DFT results

Sr2P2O7 (C2/m) by hybrid DFT (HSE06) => theoretical least direct gap 7.00 eV, theoretical band gap with spin-orbit coupling 6.73 eV
Rb2PoBr2Cl4 (I4/m) by hybrid DFT (HSE06) => theoretical least direct gap 4.00 eV, theoretical band gap with spin-orbit coupling 2.62 eV, theoretical least direct gap with spin-orbit coupling 2.98 eV
Ga3RbS5 (P21/c) by r2SCAN+rVV10 => electron density of states mass 0.44 m_e, effective density of conduction states at 300 K 7.3e+18 per cm³, distance to the next conduction band 0.26 eV, hole mass 2.6 m_e, hole density of states mass 3.1 m_e, effective density of valence states at 300 K 1.4e+20 per cm³
Ga6ZrY (P4/mmm) by DFT (r2SCAN) => states at the Fermi level 0.27 per eV per atom
TiTl2Te3O12 (C2) by hybrid DFT (HSE06) => theoretical least direct gap 3.77 eV, theoretical band gap with spin-orbit coupling 3.37 eV, theoretical least direct gap with spin-orbit coupling 3.77 eV
SnGeS3 (P21/c), interstitial S, in the growth that favours it most by r2SCAN+rVV10 with HSE06 band edges => formation energy with Fermi level in mid gap 0.95 eV
BiNa2CsBr6 (R3) by r2SCAN+rVV10 => energy of formation -1.45 eV/atom
ZnSe0.875S0.125/MgS heterojunction (substrate: GaAs(001)) by HSE06 + spin-orbit coupling => electron barrier from the first layer into the second 0.571 eV, hole barrier from the first layer into the second 1.602 eV, theoretical first layer's gap 2.362 eV, theoretical second layer's gap 4.534 eV